First-principles data

Compound & Symmetry & Method & Remark & Result \\
\hline
Ni15Al4Sn & P4/mmm, tetragonal & r2SCAN & - & magnetic moment per formula unit 3.89 μB \\
Ba4CoFeN4 & P2_1/m, monoclinic & HSE06 & the magnetic order is undecided & total magnetic moment 0.00 μB/formula unit \\
K2AcRu2O7 & I4/mmm, tetragonal & r2SCAN & - & net moment 0.00 μB/formula unit \\
Zr2CO2 & P-3m1, trigonal & r²SCAN+rVV10 & - & total magnetic moment 0.00 μB per formula unit \\